First-principles data

ZnIrCa2N in P4/mmm, no. 123 | r²SCAN | occupation n_5d per Ir atom: 7.8 | Ir 5d-band center vs. EF (occupied states): -3.18 eV | occupation n_3d per Zn atom: 10 | Zn 3d-band center vs. EF (occupied states): -7.48 eV | occupation n_2p per N atom: 4.4 | N 2p-band center vs. EF (occupied states): -5.38 eV
Al2Pd3 in I4/mmm, no. 139 | r²SCAN | net magnetization: 0.00 Bohr magnetons per atom
GaVO4 in C2/m | r²SCAN+U with the gap of HSE06, with independent particles | imaginary refractive index k of the film at 248 nm: 0.42 | 248 nm refractive index (RI) of the film: 2.88
film of tetragonal FePt(001) on cubic PbSe(100) | r²SCAN+rVV10 (remark: this method failed a lab check: work of separation) | ideal work of separation: 1.98 J/m^2